First-principles data

ZnAlSbTe [Cc, monoclinic] (wavelength: 2090) was studied in crystal optics for second-harmonic generation (r2SCAN+rVV10's bands, shifted to HSE06's gap), where its walk-off of the best phase-matched direction at 2090 nm equals 0.7 degrees, its birefringence at 2090 nm equals 0.092 and its shortest phase-matched harmonic equals 970 nm.